Computed values

When Cs2MnRhH6 (#164) is calculated with r2SCAN, the 5p orbital population per Cs atom (occupied states) is 6.0, the centroid of the occupied Cs 5p PDOS (E_F = 0) is -10.71 eV, the 3d orbital population per Mn atom (occupied states) is 5.4, the centroid of the occupied Mn 3d PDOS (E_F = 0) is -4.31 eV, the 4d orbital population per Rh atom (occupied states) is 8.4 and the centroid of the occupied Rh 4d PDOS (E_F = 0) is -4.08 eV.
We ran r2SCAN on Ba3AgZn (#12) and found that its 5p orbital population per Ba atom (occupied states) is 6.0, its centroid of the occupied Ba 5p PDOS (E_F = 0) is -14.60 eV, its 4d orbital population per Ag atom (occupied states) is 9.9, its centroid of the occupied Ag 4d PDOS (E_F = 0) is -4.88 eV, its 3d orbital population per Zn atom (occupied states) is 10 and its centroid of the occupied Zn 3d PDOS (E_F = 0) is -7.38 eV.
We ran r2SCAN+U on RbMnCrF6 (P312) and found that its 2p orbital population per F atom (occupied states) is 5.7 and its mean energy of the filled fluorine 2p states measured from the valence band edge is -4.12 eV.
We ran r2SCAN on K3NaOs2O8 (#164) and found that its 3p orbital population per K atom (occupied states) is 6.0, its mean energy of the filled potassium 3p states measured from the valence band edge is -13.90 eV, its 5d orbital population per Os atom (occupied states) is 5.1, its mean energy of the filled osmium 5d states measured from the valence band edge is -6.13 eV, its 2p orbital population per O atom (occupied states) is 4.9 and its mean energy of the filled oxygen 2p states measured from the valence band edge is -4.60 eV.
We ran r2SCAN on Ba2Au6GaSi2 (#166) and found that its 5p orbital population per Ba atom (occupied states) is 6.0, its centroid of the occupied Ba 5p PDOS (E_F = 0) is -14.36 eV, its 5d orbital population per Au atom (occupied states) is 9.7, its centroid of the occupied Au 5d PDOS (E_F = 0) is -4.98 eV, its 4s orbital population per Ga atom (occupied states) is 1.5 and its centroid of the occupied Ga 4s PDOS (E_F = 0) is -6.71 eV.
When LaFeRhGe2 (#119) is calculated with r2SCAN, the 4d orbital population per Rh atom (occupied states) is 8.4, the centroid of the occupied Rh 4d PDOS (E_F = 0) is -2.81 eV, the 4s orbital population per Ge atom (occupied states) is 1.4, the centroid of the occupied Ge 4s PDOS (E_F = 0) is -9.18 eV, the 4p orbital population per Ge atom (occupied states) is 2.9 and the centroid of the occupied Ge 4p PDOS (E_F = 0) is -3.24 eV.
We ran r2SCAN on Pd2AuBi (#123) and found that its 4d orbital population per Pd atom (occupied states) is 9.4, its centroid of the occupied Pd 4d PDOS (E_F = 0) is -2.58 eV, its 5d orbital population per Au atom (occupied states) is 9.7, its centroid of the occupied Au 5d PDOS (E_F = 0) is -4.10 eV, its 6s orbital population per Bi atom (occupied states) is 1.8 and its centroid of the occupied Bi 6s PDOS (E_F = 0) is -10.80 eV.
We ran r2SCAN+rVV10 on Cs2HfBr4Cl2 (C2/m) and found that its 5p orbital population per Cs atom (occupied states) is 6.0, its mean energy of the filled cesium 5p states measured from the valence band edge is -6.45 eV, its 5d orbital population per Hf atom (occupied states) is 2.5, its 4p orbital population per Br atom (occupied states) is 5.5, its mean energy of the filled bromine 4p states measured from the valence band edge is -1.26 eV and its 3p orbital population per Cl atom (occupied states) is 5.5.
We ran r2SCAN+rVV10 on KPbInCl6 (#163) and found that its 3p orbital population per K atom (occupied states) is 6.0, its mean energy of the filled potassium 3p states measured from the valence band edge is -11.47 eV, its 6s orbital population per Pb atom (occupied states) is 2.0, its mean energy of the filled lead 6s states measured from the valence band edge is -5.54 eV, its 6p orbital population per Pb atom (occupied states) is 1.2 and its 5s orbital population per In atom (occupied states) is 0.8.
We ran r2SCAN on Ce2NiB10 (#55) and found that its 2p orbital population per B atom (occupied states) is 2.4 and its centroid of the occupied B 2p PDOS (E_F = 0) is -5.00 eV.
When Ba2Au4Ga3Bi (#115) is calculated with r2SCAN, the 5p orbital population per Ba atom (occupied states) is 6.0, the centroid of the occupied Ba 5p PDOS (E_F = 0) is -13.84 eV, the 5d orbital population per Au atom (occupied states) is 9.7, the centroid of the occupied Au 5d PDOS (E_F = 0) is -4.87 eV, the 4s orbital population per Ga atom (occupied states) is 1.6 and the centroid of the occupied Ga 4s PDOS (E_F = 0) is -6.13 eV.
We ran r2SCAN on Ba3HoRu2O9 (P63/mmc) and found that its 2p orbital population per O atom (occupied states) is 5.0 and its mean energy of the filled oxygen 2p states measured from the valence band edge is -3.39 eV.